formula & space group & system & functional & remark & electron effective mass [m₀] \\
\hline
RuAgRbBr6 & C2 & - & r²SCAN+rVV10 & - & 21.00 \\
TiSHCl & R3m & - & r²SCAN+D3(BJ) & - & 1.68 \\
C6H18MgN4O12S2 & P-1 & - & r²SCAN+rVV10 & - & 7.50 \\
ordered Cs0.25Rb0.75Br & Cmmm & - & r²SCAN+rVV10 & - & 0.39 \\
A-site-ordered spinel Cr4InCuS8 & - & - & DFT (r2SCAN) & - & 0.92 \\
SrTe2 & Pnma & - & r²SCAN+rVV10 & - & 0.46 \\
RbKTe & F-43m & - & DFT-LDA & - & 0.28 \\
BaHTe & R3m & - & r²SCAN+rVV10 & - & 0.57 \\
ordered Cd0.5Hg0.25Zn0.25S0.75Se0.25 & Pm & - & DFT (PBEsol) & - & 0.08 \\
ordered Cs1.5Rb0.25K0.25AuP & Cm & - & DFT-LDA & - & 0.37 \\
Sr2ScGaS5 & Cmc21 & - & DFT (r2SCAN) & - & 0.68 \\
ordered LiBa0.5Ca0.5Sb0.75As0.25 & Cm & - & SCAN+rVV10 & doubtful & 0.42 \\
NbZrBi3O9 & P2_1 & - & DFT (r2SCAN) & - & 0.72 \\
Cs3PtH5 & P4/mbm & - & DFT (r2SCAN) & - & 0.86 \\
Mn4P7O24 & P-1 & - & r²SCAN+U & - & 6.50 \\
CuCeK2F8 & P-1 & - & DFT (r2SCAN) & - & 20.00 \\
Pd3MnO6 & Cmmm & - & r²SCAN+U & - & 1.30 \\
ordered Cs0.25Rb0.25Li0.5Br0.5Cl0.5 & Amm2 & - & DFT (r2SCAN) & - & 0.43 \\
zinc-blende beryllium monosulfide & F-43m & (111) in-plane biaxial strain of +0.75% & optPBE-vdW & - & 0.38 \\
Al4GeSb2Se & I-42m & - & DFT (PBEsol) & - & 0.12 \\
SnMnMgO4 & Imma & - & r²SCAN+U & - & 0.32 \\
Li3ClI2 & Imm2 & - & DFT (PBEsol) & - & 0.39 \\
AcK2RbF6 & C2/m & - & DFT (r2SCAN) & - & 0.59 \\
Ca2Ge3O8 & C2/m & - & DFT (r2SCAN) & - & 0.40 \\